Formula	Space group	Functional	Remark	Result
VAg2LiSe4	I-42m	r²SCAN+rVV10 shifted to the HSE06 gap	-	calculated onset above band gap 0.50 eV; onset of direct absorption at 10 per μm 1.71 eV; direct absorption at 589 nm 45 per μm; efficiency of an ideal solar cell 0.5 μm thick by direct absorption 17.8 %
K3NaNp2O9	P-3m1	r²SCAN shifted to the HSE06 gap with spin–orbit coupling	-	calculated onset above band gap 0.20 eV; onset of direct absorption at 10 per μm 3.78 eV; direct absorption at 589 nm 0.00 per μm; efficiency of an ideal solar cell 0.5 μm thick by direct absorption 10.7 %
Rb2TeI4	I4/mmm	r²SCAN+rVV10 shifted to the HSE06 gap	-	calculated onset above band gap 0.70 eV; onset of direct absorption at 10 per μm 3.26 eV; direct absorption at 589 nm 0.00 per μm; efficiency of an ideal solar cell 0.5 μm thick by direct absorption 8.5 %
K2YbMgBi2	P-4m2	r²SCAN+rVV10 shifted to the HSE06 gap	-	calculated onset above band gap 0.32 eV; onset of direct absorption at 10 per μm 1.50 eV; direct absorption at 589 nm 16 per μm; efficiency of an ideal solar cell 0.5 μm thick by direct absorption 27.7 %
HgAg6F8	R-3	r²SCAN shifted to the HSE06 gap	-	calculated onset above band gap 0.08 eV; onset of direct absorption at 10 per μm 3.39 eV; direct absorption at 589 nm 2.9 per μm; efficiency of an ideal solar cell 0.5 μm thick by direct absorption 25.0 %
Bi2Ba3Te2S4	R-3m	r²SCAN+rVV10 shifted to the HSE06 gap	-	calculated onset above band gap 0.38 eV; onset of direct absorption at 10 per μm 2.13 eV; direct absorption at 589 nm 7.0 per μm; efficiency of an ideal solar cell 0.5 μm thick by direct absorption 23.5 %
CuMoF6	I4/mmm	r²SCAN+U shifted to the HSE06 gap	-	calculated onset above band gap 0.27 eV; onset of direct absorption at 10 per μm 5.25 eV; direct absorption at 589 nm 0.00 per μm; efficiency of an ideal solar cell 0.5 μm thick by direct absorption 8.8 %
V4S9Br4	P4/nmm	r²SCAN+rVV10 shifted to the HSE06 gap	-	calculated onset above band gap 0.12 eV; onset of direct absorption at 10 per μm 1.98 eV; efficiency of an ideal solar cell 0.5 μm thick by direct absorption 25.0 %
UBa2Li2S5	C2/m	r²SCAN shifted to the HSE06 gap	-	calculated onset above band gap 0.15 eV; onset of direct absorption at 10 per μm 2.95 eV; direct absorption at 589 nm 0.00 per μm; efficiency of an ideal solar cell 0.5 μm thick by direct absorption 13.0 %
Na3CaEu2BiSb2	Amm2	r²SCAN+rVV10 shifted to the HSE06 gap	-	calculated onset above band gap 0.00 eV; direct absorption at 589 nm 12 per μm; efficiency of an ideal solar cell 0.5 μm thick by direct absorption 33.2 %
Rh3V2MgSb3	Cc	r²SCAN shifted to the HSE06 gap	-	calculated onset above band gap 0.24 eV; onset of direct absorption at 10 per μm 1.72 eV; direct absorption at 589 nm 40 per μm; efficiency of an ideal solar cell 0.5 μm thick by direct absorption 26.8 %
ZnPtIrO6	P-31c	r²SCAN shifted to the HSE06 gap	-	calculated onset above band gap 0.01 eV; onset of direct absorption at 10 per μm 1.31 eV; direct absorption at 589 nm 53 per μm; efficiency of an ideal solar cell 0.5 μm thick by direct absorption 32.8 %
Bi2YO4Br	P4/mmm	r²SCAN shifted to the HSE06 gap	-	calculated onset above band gap 0.78 eV; onset of direct absorption at 10 per μm 4.31 eV; direct absorption at 589 nm 0.00 per μm; efficiency of an ideal solar cell 0.5 μm thick by direct absorption 3.1 %
VCu2AgSe4	P-42m	r²SCAN shifted to the HSE06 gap	-	calculated onset above band gap 0.47 eV; onset of direct absorption at 10 per μm 2.26 eV; direct absorption at 589 nm 1.4 per μm; efficiency of an ideal solar cell 0.5 μm thick by direct absorption 15.5 %
AmCr2NaO8	I-4m2	r²SCAN shifted to the HSE06 gap	-	calculated onset above band gap 0.03 eV; onset of direct absorption at 10 per μm 3.12 eV; direct absorption at 589 nm 0.00 per μm; efficiency of an ideal solar cell 0.5 μm thick by direct absorption 15.6 %
VTl3Se2S2	Fmm2	r²SCAN+rVV10 shifted to the HSE06 gap	-	calculated onset above band gap 0.10 eV; onset of direct absorption at 10 per μm 2.53 eV; direct absorption at 589 nm 0.73 per μm; efficiency of an ideal solar cell 0.5 μm thick by direct absorption 18.6 %
TcAc2O6	P2_1/c	r²SCAN shifted to the HSE06 gap	-	calculated onset above band gap 0.09 eV; onset of direct absorption at 10 per μm 1.58 eV; direct absorption at 589 nm 0.76 per μm; efficiency of an ideal solar cell 0.5 μm thick by direct absorption 20.4 %
RhK2Cl2F4	I4/mmm	r²SCAN shifted to the HSE06 gap	-	calculated onset above band gap 0.33 eV; onset of direct absorption at 10 per μm 5.11 eV; direct absorption at 589 nm 0.44 per μm; efficiency of an ideal solar cell 0.5 μm thick by direct absorption 6.1 %
CuSr2O2IBr	I4mm	r²SCAN+rVV10 shifted to the HSE06 gap	-	calculated onset above band gap 0.07 eV; onset of direct absorption at 10 per μm 2.72 eV; direct absorption at 589 nm 0.00 per μm; efficiency of an ideal solar cell 0.5 μm thick by direct absorption 11.1 %
PaPdLiS3	Cmcm	r²SCAN+rVV10 shifted to the HSE06 gap	-	calculated onset above band gap 0.45 eV; onset of direct absorption at 10 per μm 2.10 eV; direct absorption at 589 nm 11 per μm; efficiency of an ideal solar cell 0.5 μm thick by direct absorption 17.1 %
AlFeTb3S7	P6_3	r²SCAN shifted to the HSE06 gap	4f levels left out	calculated onset above band gap 0.36 eV; onset of direct absorption at 10 per μm 3.59 eV; direct absorption at 589 nm 0.00 per μm; efficiency of an ideal solar cell 0.5 μm thick by direct absorption 3.8 %
In2LiS3I	Cm	r²SCAN+rVV10 shifted to the HSE06 gap	-	calculated onset above band gap 0.36 eV; onset of direct absorption at 10 per μm 3.62 eV; direct absorption at 589 nm 0.00 per μm; efficiency of an ideal solar cell 0.5 μm thick by direct absorption 11.2 %
VFeMgO4	P4_1	r²SCAN+U shifted to the HSE06 gap	-	calculated onset above band gap 0.10 eV; onset of direct absorption at 10 per μm 2.23 eV; direct absorption at 589 nm 1.7 per μm; efficiency of an ideal solar cell 0.5 μm thick by direct absorption 20.1 %
ordered Hg0.25Cd0.75Te	P-4m2	r²SCAN+rVV10 shifted to the HSE06 gap	-	calculated onset above band gap 0.03 eV; onset of direct absorption at 10 per μm 2.29 eV; direct absorption at 589 nm 7.7 per μm; efficiency of an ideal solar cell 0.5 μm thick by direct absorption 31.5 %
Ac3ScP2N6	P-3m1	r²SCAN shifted to the HSE06 gap	-	calculated onset above band gap 0.22 eV; onset of direct absorption at 10 per μm 2.91 eV; direct absorption at 589 nm 1.0 per μm; efficiency of an ideal solar cell 0.5 μm thick by direct absorption 18.0 %
LaCaH5	I4_1md	r²SCAN shifted to the HSE06 gap	-	calculated onset above band gap 1.39 eV; onset of direct absorption at 10 per μm 3.29 eV; direct absorption at 589 nm 0.00 per μm; efficiency of an ideal solar cell 0.5 μm thick by direct absorption 2.6 %
Ba2NBr	R-3m	r²SCAN+rVV10 shifted to the HSE06 gap	-	calculated onset above band gap 0.50 eV; onset of direct absorption at 10 per μm 2.97 eV; direct absorption at 589 nm 0.17 per μm; efficiency of an ideal solar cell 0.5 μm thick by direct absorption 12.9 %
NpY2K2Se6	C2/m	r²SCAN+rVV10 shifted to the HSE06 gap	-	calculated onset above band gap 0.28 eV; onset of direct absorption at 10 per μm 3.17 eV; direct absorption at 589 nm 0.00 per μm; efficiency of an ideal solar cell 0.5 μm thick by direct absorption 7.5 %
C26H22Cl2IrN6	P-1	r²SCAN+rVV10 shifted to the HSE06 gap	-	calculated onset above band gap 0.34 eV; onset of direct absorption at 10 per μm 1.25 eV; direct absorption at 589 nm 1.4 per μm; efficiency of an ideal solar cell 0.5 μm thick by direct absorption 14.2 %
NpCaLiN3	P2_1/m	r²SCAN shifted to the HSE06 gap	-	calculated onset above band gap 0.11 eV; direct absorption at 589 nm 0.00 per μm; efficiency of an ideal solar cell 0.5 μm thick by direct absorption 11.4 %
Ru2YbO6	P-31m	r²SCAN shifted to the HSE06 gap	-	calculated onset above band gap 0.00 eV; onset of direct absorption at 10 per μm 1.03 eV; direct absorption at 589 nm 28 per μm; efficiency of an ideal solar cell 0.5 μm thick by direct absorption 31.6 %
Ca2H3Br	P-3m1	r²SCAN shifted to the HSE06 gap	-	calculated onset above band gap 0.31 eV; onset of direct absorption at 10 per μm 3.15 eV; direct absorption at 589 nm 0.00 per μm; efficiency of an ideal solar cell 0.5 μm thick by direct absorption 5.5 %